Simulation summary

compound  symmetry  theory  result
fcc Ni  -  DFT (LDA)  unit cell volume 40.29 Å³; number of atoms in the cell 4
Zr2N2Se  C2/m  PET-OMat-S (machine-learned potential)  cell volume V 154.9 Å³; number of formula units Z 2
Zr3MoCN3  Amm2, orthorhombic  DFT-PBEsol  unit cell volume 183.9 Å³; number of atoms in the cell 16
Ni3Ta7O20  P-1, triclinic  DFT-r2SCAN  conventional cell volume (Z = 2) 672.6 Å³
Ru2Ir3  R-3m, rhombohedral  DFT-r2SCAN  cell volume V (hexagonal axes, 15 atoms) 208.9 Å³; volume per atom 13.93 Å³
Li2BaSbP  I4mm, tetragonal  DFT-PBEsol  unit cell volume (Z = 2) 226.4 Å³; volume per atom 22.64 Å³
Mg2Sc3Hf  P4/mmm, tetragonal  PET-MAD-S 1.6 (machine-learned potential)  volume of the unit cell (6 atoms) 141.7 Å³
Cd5MgSTe5  P3m1, trigonal  PET-OMat-S (machine-learned potential)  unit cell volume (12 atoms) 411.0 Å³
Ba2AlSiP  P21/m  MACE-MPA-0 (machine-learned potential)  volume of the unit cell (10 atoms) 326.5 Å³
CaNi2P2  I4/mmm, tetragonal  DFT-PBE  cell volume V 144.0 Å³; number of atoms in the cell 10; volume per atom 14.40 Å³
AgAl5Se8  P-42m, tetragonal  DFT-r2SCAN  cell volume V (Z = 1) 349.6 Å³
SrHg2Al2  I4/mmm, tetragonal  DFT-r2SCAN  unit cell volume (10 atoms) 233.8 Å³
AgMn3O2F6  P2_1/c, monoclinic  PBE+U  conventional cell volume (Z = 2) 313.7 Å³; volume per atom 13.07 Å³
SnGeTe2  Pmc2_1, orthorhombic  rev-vdW-DF2  cell volume 239.9 Å³; number of formula units Z 2
Tm2Te5  Cmcm, orthorhombic  r2SCAN+D4  volume of the unit cell (28 atoms) 809.2 Å³
La8P4S3  C2/m, monoclinic  HSEsol  volume of the unit cell (Z = 2) 821.5 Å³; volume per atom 27.38 Å³
CsCl-type ZrRu  -  DFT-PBE  cell volume (Z = 1) 34.95 Å³; volume per atom 17.48 Å³
Zn2STe  R3m, rhombohedral  Stillinger-Weber (force field)  conventional cell volume (hexagonal axes, 12 atoms) 291.4 Å³
Li2TlVO4  I-42m, tetragonal  r2SCAN+rVV10  unit cell volume (16 atoms) 207.4 Å³
TaSi2  I4/mmm, tetragonal  DFT-PBE  volume of the conventional unit cell 88.57 Å³; number of atoms in the cell 6
GeSi2P4  C2/m, monoclinic  r2SCAN+rVV10  volume of the conventional unit cell (28 atoms) 595.3 Å³
cubic WO3  -  DFT-PBE  volume of the unit cell (Z = 1) 56.43 Å³; volume per atom 14.11 Å³
ZrNbGa  I4/mmm, tetragonal  DFT-HSE06  conventional cell volume 225.6 Å³; number of formula units Z 4
Zn4SSe3  Cm  Stillinger-Weber (force field)  unit-cell volume (16 atoms) 353.3 Å³